Calculated properties

r²SCAN predicts that CaPtF6 (space group R-3) has a conduction-band effective mass parallel to the ab plane of 6.0 m_e and an electron mass parallel to the c-axis of 5.6 m_e. r²SCAN+U+rVV10 predicts that MnInCl3 (space group C2/m, no. 12) has an effective mass of electrons along the crystallographic b axis of 0.34 m_e, an effective electron mass at 3° to the a direction of 14 m_e and an electron effective mass m_e* at 3° from the (001) normal of 39 m_e. r²SCAN predicts that Li4RhSnO6 (space group C2, no. 5) has an effective mass of electrons along the crystallographic b axis of 8.1 m_e and an effective electron mass in the a direction of 29 m_e. r²SCAN gives CuHPO4 (space group R-3, no. 148) a conduction-band effective mass parallel to the ab plane of 36 m_e and an electron mass parallel to the c-axis of 5.9 m_e. r²SCAN gives GaGeV8S16 (space group P-4m2, no. 115) a conduction-band effective mass parallel to the ab plane of 3.0 m_e and an electron mass parallel to the c-axis of 28 m_e. r²SCAN+rVV10 gives C4H6ClN3O4 (space group P21/c, no. 14) an effective mass of electrons along the crystallographic b axis of 1.9 m_e and an effective electron mass in the a direction of 4.8 m_e. r²SCAN gives IrPSe (space group Pca21, no. 29) an electron mass parallel to the c-axis of 0.54 m_e, an effective electron mass in the a direction of 0.63 m_e and an effective mass of electrons along the crystallographic b axis of 0.84 m_e. r²SCAN gives K2CdZn2O4 (space group C2/m) an effective mass of electrons along the crystallographic b axis of 0.33 m_e, an effective electron mass in the a direction of 0.38 m_e and an electron effective mass perpendicular to the ab plane of 0.41 m_e. r²SCAN gives Na2BaCuV2O8 (space group C2/c, no. 15) an effective electron mass in the a direction of 27 m_e. r²SCAN+rVV10 predicts that K2AcPuSe4 (space group P2/m, no. 10) has an effective mass of electrons along the crystallographic b axis of 2.9 m_e and a conduction-band effective mass 9° off the bc-plane normal of 47 m_e. r²SCAN+U gives KFeCr2O8 (space group P-3, no. 147) a conduction-band effective mass parallel to the ab plane of 2.1 m_e and an electron mass parallel to the c-axis of 47 m_e. r²SCAN+U gives HfGeMoO6 (space group P42nm, no. 102) a conduction-band effective mass parallel to the ab plane of 5.1 m_e and an electron mass parallel to the c-axis of 20 m_e. r²SCAN+U predicts that RaMn(AsO4)2 (space group C2/m, no. 12) has an effective mass of electrons along the crystallographic b axis of 9.1 m_e and an effective mass of electrons in the [10−1] direction of 10 m_e. r²SCAN+rVV10 predicts that Cs3CuBr5 (space group Ibam, no. 72) has an electron mass parallel to the c-axis of 17 m_e and an effective electron mass in the a direction of 20 m_e. r²SCAN gives Ag2Cr2VS6 (space group C2/m, no. 12) a m_e* at 27° from [10−1] of 3.3 m_e, a m_e* at 18° from [101] of 3.6 m_e and an effective mass of electrons along the crystallographic b axis of 5.9 m_e. r²SCAN gives K2C3O3N3H (space group Cmcm, no. 63) an effective mass of electrons along the crystallographic b axis of 1.2 m_e and an electron mass parallel to the c-axis of 4.4 m_e. r²SCAN+rVV10 gives Cs2PbCd2S4 (space group C2/m) an effective electron mass at 4° to the a direction of 0.39 m_e, an effective mass of electrons along the crystallographic b axis of 0.42 m_e and an electron effective mass m_e* at 4° from the (001) normal of 1.9 m_e. r²SCAN gives K2Pt(CN)4I2 (space group P21/c, no. 14) an effective mass of electrons along the crystallographic b axis of 0.43 m_e, an electron m* at 7° relative to the c axis of 4.1 m_e and a conduction-band effective mass 7° off the bc-plane normal of 12 m_e. r²SCAN+rVV10 predicts that Sb2OF8 (space group C2/m, no. 12) has an effective mass of electrons along the crystallographic b axis of 0.54 m_e, an effective electron mass at 4° to the a direction of 0.62 m_e and an electron effective mass m_e* at 4° from the (001) normal of 1.4 m_e. r²SCAN+rVV10 gives Cs6MoP4 (space group P63mc) a conduction-band effective mass parallel to the ab plane of 2.6 m_e and an electron mass parallel to the c-axis of 3.3 m_e. r²SCAN+rVV10 gives CsPbPuS3 (space group P21/m, no. 11) an effective mass of electrons along the crystallographic b axis of 3.9 m_e, a m_e* at 18° from [10−1] of 40 m_e and a m_e* at 6° from [101] of 48 m_e. r²SCAN predicts that RbInP2O7 (space group P21/c, no. 14) has an effective mass of electrons along the crystallographic b axis of 0.45 m_e, a m_e* at 5° from [10−1] of 0.56 m_e and a m_e* at 3° from [101] of 0.57 m_e. r²SCAN+rVV10 gives Cs2MgS2 (space group Ibam) an electron mass parallel to the c-axis of 0.33 m_e, an effective electron mass in the a direction of 0.34 m_e and an effective mass of electrons along the crystallographic b axis of 0.36 m_e. r²SCAN gives KRhO2 (space group P63/mmc, no. 194) a conduction-band effective mass parallel to the ab plane of 1.4 m_e and an electron mass parallel to the c-axis of 2.1 m_e.